According to r2SCAN+rVV10 with HSE06 band edges, a substitutional nitrogen impurity at the selenium site in Cu2CdGeTeSe3 (space group #8) (Wyckoff site 2a, (x, y, z) = (0.89, 0, 0.75), atomic chemical potentials minimizing the defect formation energy) has a formation energy with the Fermi level at midgap of 2.47 eV. At the r2SCAN with HSE06 band edges level, Mg vacancy in MgP2 (space group P43212) (in the growth that favours it most) (remark: further charges may be stable) shows a formation energy with the Fermi level at midgap of 2.42 eV. According to r2SCAN+rVV10 with HSE06 band edges, a substitutional lanthanum impurity at the mercury site in ordered Hg0.25Cd0.75Se (space group #215) (at the defect's most favorable μ limit) (remark: further charges may be stable) has a formation energy with the Fermi level at midgap of 1.05 eV. At the r2SCAN with HSE06 band edges level, Sn on Ga's site in BaGa4O7 (space group Pmn21) (site 4b at 0.12 0.68 0.5, in the growth that favours it most) shows a formation energy with the Fermi level at midgap of 0.11 eV. According to r2SCAN with HSE06 band edges, a substitutional neodymium impurity at the zinc site in rutile ZnF2 (at the defect's most favorable μ limit) has a formation energy with the Fermi level at midgap of 0.01 eV. According to r2SCAN+rVV10 with HSE06 band edges, a substitutional nitrogen impurity at the tellurium site in Ag2SnTe2Se (space group #36) (at the defect's most favorable μ limit) has a formation energy with the Fermi level at midgap of 3.63 eV. At the r2SCAN with HSE06 band edges level, a substitutional carbon impurity at the arsenic site in CuGa2AsSe2 (space group #119) (at the defect's most favorable μ limit) shows a formation energy with the Fermi level at midgap of 1.68 eV. At the r2SCAN+rVV10 with HSE06 band edges level, a tellurium vacancy in SrTeSe2 (space group #6) (Wyckoff position 1b at (0.33, 0.5, 0.87), most favourable chemical potential limit for the defect) (remark: further charges may be stable) shows a formation energy with the Fermi level at midgap of 0.90 eV. At the r2SCAN with HSE06 band edges level, a hydrogen interstitial defect in β-SrAl2O4 (space group #173) (at the defect's most favorable μ limit) shows a formation energy with the Fermi level at midgap of 0.98 eV. At the r2SCAN with HSE06 band edges level, a cadmium vacancy in ordered Mg0.5Cd0.5O (space group #166) (at the defect's most favorable μ limit) shows a formation energy with the Fermi level at midgap of 2.15 eV. At the r2SCAN with HSE06 band edges level, Fe on Ca's site in antiperovskite Ca3BiN (space group Pm-3m) (in the growth that favours it most) (remark: further charges may be stable) shows a formation energy with the Fermi level at midgap of 1.07 eV. At the r2SCAN with HSE06 band edges level, a substitutional sulfur impurity at the fluorine site in Ba2InO3F (space group #129) (at the defect's most favorable μ limit) (remark: further charges may be stable) shows a formation energy with the Fermi level at midgap of 0.83 eV.